Formula  Space group  Method  Result
Mg3O4Zn  P4/mmm, no. 123  PET-OMat-S+D3(BJ) (machine-learned potential)  volume of the conventional unit cell 76.05 Å³; number of formula units Z 1
Na2CaSiSe4  I-42m  DFT (PBEsol)  volume of the conventional unit cell (Z = 2) 373.0 Å³; volume per atom 23.31 Å³
CdTe2Zn  P-4m2, no. 115  DFT-LDA  volume of the conventional unit cell (4 atoms) 118.1 Å³
Co8NbW  P4/m, no. 83  r2SCAN meta-GGA  volume of the conventional unit cell 118.8 Å³; number of formula units Z 1
Ti4SnN2  Cmcm  r2SCAN meta-GGA  volume of the conventional unit cell 371.8 Å³; number of atoms in the cell 28
CuMoPt2  I4/mmm, no. 139  EAM (force field)  volume of the conventional unit cell (8 atoms) 114.1 Å³; volume per atom 14.26 Å³
Al5C3N  P6_3/mmc, no. 194  r2SCAN meta-GGA  volume of the conventional unit cell 199.6 Å³; number of atoms in the cell 18; volume per atom 11.09 Å³
Si2Sb2Te3Se3  P1  MACE-MPA-0+D3(BJ) (machine-learned potential)  volume of the conventional unit cell 287.6 Å³; number of formula units Z 1; volume per atom 28.76 Å³
Cd2HgSTe2  P3m1  MS-PBEl  volume of the conventional unit cell 192.8 Å³; number of atoms in the cell 6
hexagonal GaTe  -  DFT-LDA  volume of the conventional unit cell 229.5 Å³; number of atoms in the cell 8; volume per atom 28.69 Å³
beta-AgI  P6_3mc, no. 186  B3LYP  volume of the conventional unit cell 155.1 Å³; number of formula units Z 2
SSeW  R3m, no. 160  PBE+D3(BJ)  volume of the conventional unit cell (hexagonal axes) 166.6 Å³; number of atoms in the cell 9
Co2In4Y3  P-6, no. 174  DFT (PBEsol)  volume of the conventional unit cell (Z = 1) 187.1 Å³; volume per atom 20.79 Å³
γ-GaSe  R3m, no. 160  RPBE+D3  volume of the conventional unit cell (hexagonal axes, Z = 6) 305.2 Å³; volume per atom 25.43 Å³
SrAg2SnSe2S2  C2  r²SCAN+rVV10  volume of the conventional unit cell 399.4 Å³; number of atoms in the cell 16
Ga2Al4N3P3  P3m1  vdW-DF  volume of the conventional unit cell (Z = 1) 194.1 Å³; volume per atom 16.17 Å³